Computed values

crystal  space group  case  theory  remark  result
Sr2ZnP2  Ibam  V(P) center  r2SCAN+rVV10 with HSE06 band edges  further charges may be stable  number of unpaired electrons (q = +2) 1; number of unpaired electrons (q = +1) 0.00
CoBO3  R-3c  S on O's site  r2SCAN with HSE06 band edges  -  number of unpaired electrons (q = +1) 1; number of unpaired electrons (q = 0) 0.00
high-temperature GeSe2  -  F(Se) center, reduced coordinates (0.23, 0.12, 0.9), position 4e  r2SCAN+rVV10 with HSE06 band edges  -  number of unpaired electrons (q = +1) 0.00; number of unpaired electrons (q = 0) 1; number of unpaired electrons (q = -1) 0.00
ThOSe  P4/nmm  N on Se's site  r2SCAN with HSE06 band edges  -  number of unpaired electrons (q = +1) 0.00; number of unpaired electrons (q = 0) 1; number of unpaired electrons (q = -1) 0.00
Mg2TiO4  P4122  interstitial Mg  r2SCAN with HSE06 band edges  further charges may be stable  number of unpaired electrons (q = +2) 0.00; number of unpaired electrons (q = +1) 1
ZnBe2Se3  Cc  V(Be) center, at (0.0, 0.25, 0.5), Wyckoff 4a  r2SCAN with HSE06 band edges  -  number of unpaired electrons (q = -1) 1; number of unpaired electrons (q = -2) 0.00
Sc3In3ZrSe8  R-3m  Zr on Sc's site  r2SCAN+rVV10 with HSE06 band edges  -  number of unpaired electrons (q = 0) 1
CaBi4O9  P2/c  V(O) center, Wyck. 2f, x/a = 0.5, y/b = 0.43, z/c = 0.25  r2SCAN with HSE06 band edges  further charges may be stable; From another starting structure this defect rearranged the whole cell, so a lower form exists, its energies are upper limits, and its levels may be wrong  number of unpaired electrons (q = +2) 0.00; number of unpaired electrons (q = 0) 0.00; number of unpaired electrons (q = -1) 1; number of unpaired electrons (q = -2) 0.00
β-SrCN2  R-3m  V(N) center  r2SCAN with HSE06 band edges  -  number of unpaired electrons (q = +1) 0.00; number of unpaired electrons (q = 0) 1; number of unpaired electrons (q = -1) 2
AlV3O9  C2/c  vanadium-on-aluminum antisite  r2SCAN with HSE06 band edges  further charges may be stable  number of unpaired electrons (q = +2) 0.00; number of unpaired electrons (q = +1) 1; number of unpaired electrons (q = 0) 2
Ra2In2O5  Ima2  N on O's site, site 4b at 0.25 0.65 0.34  r2SCAN with HSE06 band edges  -  number of unpaired electrons (q = 0) 1; number of unpaired electrons (q = -1) 0.00
CsKZrS3  C2/c  F on S's site, site 4e at 0 0.79 0.25  r2SCAN+rVV10 with HSE06 band edges  further charges may be stable  number of unpaired electrons (q = +1) 0.00; number of unpaired electrons (q = 0) 1